Computed values

## CaKBr₃ (space group Pnma, #62)
r²SCAN+rVV10 results
hole eff. mass (b direction): 2.7 mₑ
mh* along c: 4.5 mₑ
hole mass along the a-axis: 5.6 mₑ